Y2Ni4AlGe3 (P-4m2, tetragonal) was studied in DFT-r2SCAN (remark: metallic, and in good metals electrons carry most of the heat), where its B/G ratio equals 2.32, its speed of longitudinal sound waves equals 5.50 km/s, its transverse wave speed cT equals 2.88 km/s, its mean sound speed equals 3.22 km/s, its Debye temp. equals 382 K and its lower limit of lattice thermal conductivity equals 1.0 W/m·K.
CaAu4In5 (C2/m, monoclinic) was studied in DFT-r2SCAN, where its mean net atomic charge of Ca from Bader analysis equals 1.41 e, its mean net atomic charge of Au from Bader analysis equals -1.01 e and its mean net atomic charge of In from Bader analysis equals 0.52 e.
Within DFT-HSE06, Ba8Bi4O17 (Cm, monoclinic) is found to have an electronic dielectric constant of 4.57, a refractive index (RI) of 2.14, a birefringence of 0.078, a sub-bandgap reflectance of 0.132 and an electronic polarisability of 67.9 Å³ per formula unit.
Ti_Al in BaAl4O7 (Pmn21, orthorhombic) (Wyckoff site 4b, x = 0.12, y = 0.68, z = 0.48, growth conditions minimizing the defect formation energy) was studied in r²SCAN with HSE06 band edges, where its defect formation energy ΔHD,q (q = +1, EF = EV) equals -3.49 eV and its defect formation energy ΔHD,q (q = -1, EF = EV) equals 7.33 eV.